DFT results

Within hybrid DFT (HSE06), monoclinic Ac3AlO6 [P21/c, monoclinic] is found to have a theoretical energy band gap of 5.3 eV.
Within DFT (r2SCAN), θ-manganese mononitride [I4/mmm, tetragonal] (uniaxial strain ε = +1.5% along [110]) is found to have an average lateral strain of -0.425 %.
Within DFT (r2SCAN), cubic elemental sodium (Na) [Im-3m, cubic] (remark: metallic, and in good metals electrons carry most of the heat) is found to have an electronic thermal conductivity from the Wiedemann–Franz law at 300 K of 240 W m-1 K-1, a Pugh's ductility index (B/G) of 2.64, a v_l of 3.38 km/s, a shear sound velocity of 1.69 km/s, a Debye-averaged speed of sound of 1.90 km/s, a θ_Debye of 169 K and a minimum lattice thermal conductivity of 0.33 W m-1 K-1. When Na (Im-3m) is measured, the longitudinal speed of sound is 3310 m/s (bcc), the transverse speed of sound is 1620 m/s and the Debye temperature is 158 K (low-temperature value).
tetragonal ScCo4Al8 [I4/mmm, tetragonal] was studied in DFT (r2SCAN), where its logarithmic volume derivative of the magnetic moment equals 4.79 and its hydrostatic bulk modulus equals 137 GPa.